DFT results

Compound, Symmetry, experiment, Method, Remark, Formation energy from the elements [eV atom⁻¹]
KLiCeBr5, C2/c, -, r2SCAN+U, -, -2.0
Fe5Co6In, Immm, -, HSE06, doubtful: it includes the strain energy of another functional's geometry, -0.3
Sr₂MgAg₂, No. 127, -, r2SCAN, -, -0.2
Ti₇InN₂, No. 225, -, r2SCAN, -, -0.9
Pb2O3, P21/c, formation enthalpy -491.7 kJ/mol (298 K), BEEF-vdW, -, -1.0
Ag₆Te₂Se, No. 12, -, r2SCAN, -, -0.1
Hf3ZrN, Pm-3m, -, LDA, -, -0.9
CaIrO3, R-3, -, PBEsol, doubtful, -1.7